C14H18Ag2Cl4P2 (C2/m, monoclinic) / rVV10 / volume of the conventional unit cell (Z = 2): 970.0 Å³ / volume per atom: 12.13 Å³
chalcopyrite As2CdSn / r²SCAN+rVV10 / volume of the conventional unit cell: 447.5 Å³ / number of formula units Z: 4
CuP2Sm (I4/mmm, tetragonal) / r²SCAN / volume of the conventional unit cell: 281.4 Å³ / number of atoms in the cell: 16 / volume per atom: 17.59 Å³
GeHf2Ni9 (P4/mmm, tetragonal) / r²SCAN / volume of the conventional unit cell: 144.7 Å³ / number of atoms in the cell: 12 / volume per atom: 12.06 Å³
BiScTe3 (P-1, triclinic) / SevenNet-l3i5 (machine-learned potential) / volume of the conventional unit cell (20 atoms): 695.6 Å³ / volume per atom: 34.78 Å³
LiNaS4SbSc (P2/m, monoclinic) / TM / volume of the conventional unit cell (8 atoms): 158.2 Å³
Ga7AlSb8 (R3m) / PET-OMAD-S (machine-learned potential) / volume of the conventional unit cell (hexagonal axes): 1372 Å³ / number of formula units Z: 3
MnO32S8Te7 (P1, triclinic) / HSE / volume of the conventional unit cell: 730.6 Å³ / number of formula units Z: 1
HfN8O4Ti7 (Imm2, orthorhombic) / GGA-PBEsol / volume of the conventional unit cell: 572.0 Å³ / number of formula units Z: 2 / volume per atom: 14.30 Å³
Cd3STe2 (I-4m2, tetragonal) / PET-OMAD-S (machine-learned potential) / volume of the conventional unit cell: 369.6 Å³ / number of atoms in the cell: 12
CuMo3 (Immm, orthorhombic) / optB88-vdW / volume of the conventional unit cell (Z = 2): 120.7 Å³
Mn5W4 (P-3m1) / PET-OMat-S (machine-learned potential) / volume of the conventional unit cell: 120.7 Å³ / number of formula units Z: 1
Ga2In3PSb4 (R3m, rhombohedral) / PET-OMAD-S (machine-learned potential) / volume of the conventional unit cell (hexagonal axes): 905.5 Å³ / number of formula units Z: 3
Co7Fe9 (Pm-3m, cubic) / r²SCAN+rVV10 / volume of the conventional unit cell: 180.2 Å³ / number of formula units Z: 1
filled skutterudite LaOs4Sb12 / SCAN / volume of the conventional unit cell (34 atoms): 807.2 Å³
BAl2As2Sb (I-4m2) / GGA-PBE / volume of the conventional unit cell (Z = 2): 265.4 Å³
CdO6TeTi (P-31m, trigonal) / r²SCAN / volume of the conventional unit cell: 231.9 Å³ / number of formula units Z: 2
As2Ba2CuLi (P-6m2, hexagonal) / GGA-PBEsol / volume of the conventional unit cell: 150.6 Å³ / number of formula units Z: 1
Cu2Si2Zr (I4/mmm, tetragonal) / r²SCAN / volume of the conventional unit cell: 142.5 Å³ / number of formula units Z: 2
MnN2Rb (Cmce, orthorhombic) / r²SCAN / volume of the conventional unit cell (Z = 8): 544.6 Å³
AlBaF6Na (F-43m, cubic) / GGA-PBE / volume of the conventional unit cell: 545.8 Å³ / number of atoms in the cell: 36
GaHfLiPd (F-43m, cubic) / TPSS / volume of the conventional unit cell: 244.7 Å³ / number of formula units Z: 4
B2IrMo2 (Pnnm, orthorhombic) / revTPSS / volume of the conventional unit cell (Z = 4): 221.6 Å³
HgMgTe2 (Cm, monoclinic) / HSE / volume of the conventional unit cell: 552.4 Å³ / number of formula units Z: 4 / volume per atom: 34.52 Å³
Ag3O6PbZn2 (C2/m, monoclinic) / r²SCAN / volume of the conventional unit cell (24 atoms): 324.5 Å³ / volume per atom: 13.52 Å³
In2TaTi (P4/mmm, tetragonal) / r²SCAN / volume of the conventional unit cell (4 atoms): 76.84 Å³
ZrSnO4 (Cmmm) / r²SCAN / volume of the conventional unit cell: 150.0 Å³ / number of atoms in the cell: 12
Cd3ZnS4 (Pmn21) / r²SCAN+rVV10 / volume of the conventional unit cell (16 atoms): 375.7 Å³
Cu2O(SO4) (C2/m) / LAK / volume of the conventional unit cell (32 atoms): 390.1 Å³
tetragonal AuBr3Cs perovskite (I4/mmm, tetragonal) / r²SCAN / volume of the conventional unit cell (20 atoms): 698.8 Å³ / volume per atom: 34.94 Å³
Ge2Ni3Sr (P63/mmc, hexagonal) / SevenNet-0 (machine-learned potential) / volume of the conventional unit cell: 203.3 Å³ / number of formula units Z: 2 / volume per atom: 16.94 Å³
CuF3V (F-43m, cubic) / r²SCAN+U / volume of the conventional unit cell: 1138 Å³ / number of formula units Z: 16 / volume per atom: 14.23 Å³